Zr5Sn4 in P6_3/mcm
functional: a learned potential, quasi-harmonic to first order, on a structure that the potential relaxed and DFT didn't
mean linear thermal expansion at 300 K by a learned potential: 9.8 10⁻⁶/K
mean linear thermal expansion from 300 to 1000 K by a learned potential: 10.1 10⁻⁶/K
mean Grüneisen parameter at 300 K by a learned potential: 1.83
thermal pressure coefficient at 300 K by a learned potential: 3.33 MPa/K
thermal expansion along a at 300 K by a learned potential: 9.5 10⁻⁶/K
thermal expansion along b at 300 K by a learned potential: 9.5 10⁻⁶/K

BaCu2O2 in I4_1/amd
functional: PET-OMAD, quasi-harmonic to first order (on a structure that the potential relaxed and DFT didn't)
mean linear thermal expansion at 300 K by a learned potential: 10.7 10⁻⁶/K
mean Grüneisen parameter at 300 K by a learned potential: 1.01
thermal expansion along a at 300 K by a learned potential: -1.6 10⁻⁶/K
thermal expansion along b at 300 K by a learned potential: -1.6 10⁻⁶/K
thermal expansion along c at 300 K by a learned potential: 35.2 10⁻⁶/K

AcB2C2 in P4/mbm
functional: PET-OMat, quasi-harmonic to first order (on a structure that the potential relaxed and DFT didn't)
mean linear thermal expansion at 300 K by a learned potential: 5.1 10⁻⁶/K
mean linear thermal expansion from 300 to 1000 K by a learned potential: 6.6 10⁻⁶/K
mean Grüneisen parameter at 300 K by a learned potential: 1.11
thermal expansion along a at 300 K by a learned potential: 1.6 10⁻⁶/K
thermal expansion along b at 300 K by a learned potential: 1.6 10⁻⁶/K
thermal expansion along c at 300 K by a learned potential: 12.3 10⁻⁶/K

LuCd2 in P6/mmm
functional: a learned potential, quasi-harmonic to first order, on a structure that the potential relaxed and DFT didn't
mean linear thermal expansion at 300 K by a learned potential: 16.8 10⁻⁶/K
mean Grüneisen parameter at 300 K by a learned potential: 1.88
thermal pressure coefficient at 300 K by a learned potential: 3.35 MPa/K
thermal expansion along a at 300 K by a learned potential: 9.0 10⁻⁶/K
thermal expansion along b at 300 K by a learned potential: 9.0 10⁻⁶/K
thermal expansion along c at 300 K by a learned potential: 32.4 10⁻⁶/K

Zr5Sn3B in P6_3/mcm
functional: a learned potential, quasi-harmonic to first order, on a structure that the potential relaxed and DFT didn't
mean linear thermal expansion at 300 K by a learned potential: 8.2 10⁻⁶/K
mean linear thermal expansion from 300 to 1000 K by a learned potential: 8.6 10⁻⁶/K
mean Grüneisen parameter at 300 K by a learned potential: 1.57
thermal pressure coefficient at 300 K by a learned potential: 2.99 MPa/K
thermal expansion along a at 300 K by a learned potential: 6.9 10⁻⁶/K
thermal expansion along b at 300 K by a learned potential: 6.9 10⁻⁶/K

Cu2S in Pbcm
functional: a learned potential, quasi-harmonic to first order, on a structure that the potential relaxed and DFT didn't
mean linear thermal expansion at 300 K by a learned potential: 27.3 10⁻⁶/K
mean Grüneisen parameter at 300 K by a learned potential: 1.61
thermal pressure coefficient at 300 K by a learned potential: 3.95 MPa/K
thermal expansion along a at 300 K by a learned potential: 27.5 10⁻⁶/K
thermal expansion along b at 300 K by a learned potential: 7.8 10⁻⁶/K
thermal expansion along c at 300 K by a learned potential: 46.6 10⁻⁶/K

TmTl7 in Fm-3m
functional: PET-OMat, quasi-harmonic to first order, on a structure that the potential relaxed and DFT didn't
mean linear thermal expansion at 300 K by a learned potential: 32.0 10⁻⁶/K
mean Grüneisen parameter at 300 K by a learned potential: 2.15
thermal pressure coefficient at 300 K by a learned potential: 3.05 MPa/K
thermal expansion along a at 300 K by a learned potential: 32.0 10⁻⁶/K
thermal expansion along b at 300 K by a learned potential: 32.0 10⁻⁶/K
thermal expansion along c at 300 K by a learned potential: 32.0 10⁻⁶/K

Na2Sr2PbO5 in P-1
functional: a learned potential, quasi-harmonic to first order, on a structure that the potential relaxed and DFT didn't
mean linear thermal expansion at 300 K by a learned potential: 11.7 10⁻⁶/K
mean linear thermal expansion from 300 to 1000 K by a learned potential: 12.9 10⁻⁶/K
mean Grüneisen parameter at 300 K by a learned potential: 1.06
thermal pressure coefficient at 300 K by a learned potential: 2.51 MPa/K

SrNdBi6 in Fm-3m
functional: PET-OMat, quasi-harmonic to first order (on a structure that the potential relaxed and DFT didn't)
mean linear thermal expansion at 300 K by a learned potential: 32.7 10⁻⁶/K
mean Grüneisen parameter at 300 K by a learned potential: 3.51
thermal expansion along a at 300 K by a learned potential: 32.7 10⁻⁶/K
thermal expansion along b at 300 K by a learned potential: 32.7 10⁻⁶/K
thermal expansion along c at 300 K by a learned potential: 32.7 10⁻⁶/K

TbRh2P2 in P4/nmm
functional: a learned potential, quasi-harmonic to first order, on a structure that the potential relaxed and DFT didn't
mean linear thermal expansion at 300 K by a learned potential: 8.9 10⁻⁶/K
mean linear thermal expansion from 300 to 1000 K by a learned potential: 9.5 10⁻⁶/K
mean Grüneisen parameter at 300 K by a learned potential: 1.97
thermal pressure coefficient at 300 K by a learned potential: 4.69 MPa/K
thermal expansion along a at 300 K by a learned potential: 11.1 10⁻⁶/K
thermal expansion along b at 300 K by a learned potential: 11.1 10⁻⁶/K

LuPdAs in P6_3mc
functional: a learned potential, quasi-harmonic to first order, on a structure that the potential relaxed and DFT didn't
mean linear thermal expansion at 300 K by a learned potential: 14.7 10⁻⁶/K
mean Grüneisen parameter at 300 K by a learned potential: 2.40
thermal pressure coefficient at 300 K by a learned potential: 5.15 MPa/K
thermal expansion along a at 300 K by a learned potential: 1.8 10⁻⁶/K
thermal expansion along b at 300 K by a learned potential: 1.8 10⁻⁶/K
thermal expansion along c at 300 K by a learned potential: 40.5 10⁻⁶/K

ScFeGe in P-62m
functional: PET-OMat, quasi-harmonic to first order, on a structure that the potential relaxed and DFT didn't
mean linear thermal expansion at 300 K by a learned potential: 10.0 10⁻⁶/K
mean linear thermal expansion from 300 to 1000 K by a learned potential: 10.6 10⁻⁶/K
mean Grüneisen parameter at 300 K by a learned potential: 1.24
thermal pressure coefficient at 300 K by a learned potential: 2.98 MPa/K
thermal expansion along a at 300 K by a learned potential: 9.7 10⁻⁶/K
thermal expansion along b at 300 K by a learned potential: 9.7 10⁻⁶/K

NbCoB3 in Cmcm
functional: a learned potential, quasi-harmonic to first order, on a structure that the potential relaxed and DFT didn't
mean linear thermal expansion at 300 K by a learned potential: 6.0 10⁻⁶/K
mean linear thermal expansion from 300 to 1000 K by a learned potential: 7.7 10⁻⁶/K
mean Grüneisen parameter at 300 K by a learned potential: 1.60
thermal pressure coefficient at 300 K by a learned potential: 5.11 MPa/K
thermal expansion along a at 300 K by a learned potential: 7.4 10⁻⁶/K
thermal expansion along b at 300 K by a learned potential: 5.7 10⁻⁶/K

Cu2ZnAl in Pnma
functional: a learned potential, quasi-harmonic to first order, on a structure that the potential relaxed and DFT didn't
mean linear thermal expansion at 300 K by a learned potential: 17.2 10⁻⁶/K
mean Grüneisen parameter at 300 K by a learned potential: 2.00
thermal pressure coefficient at 300 K by a learned potential: 5.97 MPa/K
thermal expansion along a at 300 K by a learned potential: 19.2 10⁻⁶/K
thermal expansion along b at 300 K by a learned potential: 13.5 10⁻⁶/K
thermal expansion along c at 300 K by a learned potential: 18.9 10⁻⁶/K

NiCoMn2O6 in R3
functional: PET-OMat, quasi-harmonic to first order (on a structure that the potential relaxed and DFT didn't)
mean linear thermal expansion at 300 K by a learned potential: 8.2 10⁻⁶/K
mean linear thermal expansion from 300 to 1000 K by a learned potential: 10.0 10⁻⁶/K
thermal expansion along a at 300 K by a learned potential: 10.6 10⁻⁶/K
thermal expansion along b at 300 K by a learned potential: 10.6 10⁻⁶/K
thermal expansion along c at 300 K by a learned potential: 3.2 10⁻⁶/K

elpasolite Cs2NaCeF6
functional: a learned potential, quasi-harmonic to first order, on a structure that the potential relaxed and DFT didn't
mean linear thermal expansion at 300 K by a learned potential: 30.6 10⁻⁶/K
mean Grüneisen parameter at 300 K by a learned potential: 1.65
thermal pressure coefficient at 300 K by a learned potential: 3.27 MPa/K
thermal expansion along a at 300 K by a learned potential: 30.6 10⁻⁶/K
thermal expansion along b at 300 K by a learned potential: 30.6 10⁻⁶/K
thermal expansion along c at 300 K by a learned potential: 30.6 10⁻⁶/K

Hf6IrAl2 in P-62m
functional: PET-MAD, quasi-harmonic to first order, on a structure that the potential relaxed and DFT didn't
mean linear thermal expansion at 300 K by a learned potential: 6.9 10⁻⁶/K
mean linear thermal expansion from 300 to 1000 K by a learned potential: 7.2 10⁻⁶/K
thermal expansion along a at 300 K by a learned potential: 7.4 10⁻⁶/K
thermal expansion along b at 300 K by a learned potential: 7.4 10⁻⁶/K

Cr2UO6 in P-31m
functional: PET-OMat, quasi-harmonic to first order (on a structure that the potential relaxed and DFT didn't)
mean linear thermal expansion at 300 K by a learned potential: 4.9 10⁻⁶/K
mean linear thermal expansion from 300 to 1000 K by a learned potential: 6.4 10⁻⁶/K
thermal expansion along a at 300 K by a learned potential: 5.0 10⁻⁶/K
thermal expansion along b at 300 K by a learned potential: 5.0 10⁻⁶/K
thermal expansion along c at 300 K by a learned potential: 4.8 10⁻⁶/K

La3Pd3Sb4 in I-43d
functional: a learned potential, quasi-harmonic to first order, on a structure that the potential relaxed and DFT didn't
mean linear thermal expansion at 300 K by a learned potential: 12.7 10⁻⁶/K
mean linear thermal expansion from 300 to 1000 K by a learned potential: 13.0 10⁻⁶/K
mean Grüneisen parameter at 300 K by a learned potential: 1.99
thermal pressure coefficient at 300 K by a learned potential: 3.28 MPa/K
thermal expansion along a at 300 K by a learned potential: 12.7 10⁻⁶/K
thermal expansion along b at 300 K by a learned potential: 12.7 10⁻⁶/K

HfZr2 in P6/mmm
functional: PET-OMAD, quasi-harmonic to first order (on a structure that the potential relaxed and DFT didn't)
mean linear thermal expansion at 300 K by a learned potential: 9.5 10⁻⁶/K
mean linear thermal expansion from 300 to 1000 K by a learned potential: 9.6 10⁻⁶/K
mean Grüneisen parameter at 300 K by a learned potential: 1.41
thermal expansion along a at 300 K by a learned potential: 10.7 10⁻⁶/K
thermal expansion along b at 300 K by a learned potential: 10.7 10⁻⁶/K
thermal expansion along c at 300 K by a learned potential: 6.9 10⁻⁶/K

LiDyPdBi in F-43m
functional: a learned potential, quasi-harmonic to first order, on a structure that the potential relaxed and DFT didn't
mean linear thermal expansion at 300 K by a learned potential: 24.4 10⁻⁶/K
mean Grüneisen parameter at 300 K by a learned potential: 2.61
thermal pressure coefficient at 300 K by a learned potential: 5.14 MPa/K
thermal expansion along a at 300 K by a learned potential: 24.4 10⁻⁶/K
thermal expansion along b at 300 K by a learned potential: 24.4 10⁻⁶/K
thermal expansion along c at 300 K by a learned potential: 24.4 10⁻⁶/K

MoNiP2 in P6_3/mmc
functional: a learned potential, quasi-harmonic to first order, on a structure that the potential relaxed and DFT didn't
mean linear thermal expansion at 300 K by a learned potential: 6.9 10⁻⁶/K
mean linear thermal expansion from 300 to 1000 K by a learned potential: 7.7 10⁻⁶/K
mean Grüneisen parameter at 300 K by a learned potential: 1.50
thermal pressure coefficient at 300 K by a learned potential: 4.00 MPa/K
thermal expansion along a at 300 K by a learned potential: 5.1 10⁻⁶/K
thermal expansion along b at 300 K by a learned potential: 5.1 10⁻⁶/K

DyPd2Cd in Fm-3m
functional: a learned potential, quasi-harmonic to first order, on a structure that the potential relaxed and DFT didn't
mean linear thermal expansion at 300 K by a learned potential: 14.6 10⁻⁶/K
mean linear thermal expansion from 300 to 1000 K by a learned potential: 14.9 10⁻⁶/K
mean Grüneisen parameter at 300 K by a learned potential: 2.23
thermal pressure coefficient at 300 K by a learned potential: 4.83 MPa/K
thermal expansion along a at 300 K by a learned potential: 14.6 10⁻⁶/K
thermal expansion along b at 300 K by a learned potential: 14.6 10⁻⁶/K

La4Ga3 in I-43d
functional: a learned potential, quasi-harmonic to first order, on a structure that the potential relaxed and DFT didn't
mean linear thermal expansion at 300 K by a learned potential: 12.2 10⁻⁶/K
mean linear thermal expansion from 300 to 1000 K by a learned potential: 12.4 10⁻⁶/K
mean Grüneisen parameter at 300 K by a learned potential: 1.28
thermal pressure coefficient at 300 K by a learned potential: 1.80 MPa/K
thermal expansion along a at 300 K by a learned potential: 12.2 10⁻⁶/K
thermal expansion along b at 300 K by a learned potential: 12.2 10⁻⁶/K